monoclinic NbW3S8 (space group Cm, monoclinic); r2SCAN+D3(BJ); volume of the unit cell (24 atoms) 433.9 Å³; volume per atom 18.08 Å³
orthorhombic HfPt (space group Pmma, orthorhombic); r²SCAN; volume of the unit cell 72.54 Å³; number of atoms in the cell 4
trigonal ScCo2P2 (space group P-3m1, trigonal); r²SCAN; volume of the unit cell 69.55 Å³; number of atoms in the cell 5; volume per atom 13.91 Å³
rhombohedral Zn2STe (space group R3m, rhombohedral); r²SCAN; volume of the unit cell (hexagonal axes, 24 atoms) 574.3 Å³